SrCo2N2 [I4/mcm] was studied in PBEsol, where its volume of the unit cell (Z = 4) equals 294.4 Å³.

Within PBEsol, AgIO3 [P212121] is found to have a volume of the unit cell (20 atoms) of 302.4 Å³.

Within r2SCAN, TlCl [Pm-3m] is found to have a volume of the unit cell of 56.56 Å³, a number of atoms in the cell of 2 and a volume per atom of 28.28 Å³.

Within PBEsol, C15 CaAl<sub>2</sub> is found to have a volume of the unit cell (Z = 8) of 501.2 Å³ and a volume per atom of 20.88 Å³.

Within LAK, NdIr<sub>2</sub> [Fd-3m] is found to have a volume of the unit cell of 462.2 Å³ and a number of formula units Z of 8.

Within PET-OMat-S (machine-learned potential), Pt<sub>3</sub>Zn<sub>3</sub>Sn<sub>2</sub> [Pmm2] is found to have a volume of the unit cell (8 atoms) of 141.9 Å³.

Within PET-OMAD-S (machine-learned potential), Hf<sub>5</sub>ZrC<sub>2</sub>P<sub>2</sub> [Amm2] is found to have a volume of the unit cell of 313.0 Å³ and a number of formula units Z of 2.

CuAl<sub>2</sub>PSe<sub>2</sub> [I-4m2] was studied in r2SCAN, where its volume of the unit cell (12 atoms) equals 254.4 Å³.

Within PBEsol, Rb<sub>2</sub>N<sub>2</sub>F [C2/m] is found to have a volume of the unit cell (Z = 2) of 210.6 Å³.

CuMgSiO<sub>4</sub> [P4<sub>2</sub>/m] was studied in r²SCAN+U, where its volume of the unit cell (14 atoms) equals 172.9 Å³.

Within PBE, SnGe [F-43m] is found to have a volume of the unit cell of 241.6 Å³ and a number of formula units Z of 4.

Within HSE06, Ti<sub>2</sub>CoNi<sub>2</sub>Si<sub>4</sub> [P-3m1] is found to have a volume of the unit cell of 123.3 Å³, a number of formula units Z of 1 and a volume per atom of 13.70 Å³.

Within r2SCAN, orthorhombic perovskite sodium tantalum oxide [Pnma] is found to have a volume of the unit cell (Z = 4) of 234.0 Å³.

Within GFN1-xTB (tight binding), Pt (platinum) [Im-3m] is found to have a volume of the unit cell (2 atoms) of 34.39 Å³.

Within HISS, Sc<sub>4</sub>As<sub>3</sub>S [Cmmm] is found to have a volume of the unit cell of 314.3 Å³ and a number of atoms in the cell of 16.

ZnCdSn<sub>2</sub>As<sub>2</sub>P<sub>2</sub> [P1] was studied in PBEsol, where its volume of the unit cell equals 199.8 Å³ and its number of atoms in the cell equals 8.